{"formula": "Nb3Hg2Sr2O10", "sg": "I4/mmm", "xc": "r2SCAN+rVV10, for the best-conducting or the mean polarisation", "interband onset energy (interband ε₂ = 1, best-conducting or average polarisation) [eV]": 2.33, "first plasmon energy Ep (best-conducting or mean polarisation) [eV]": 1.58}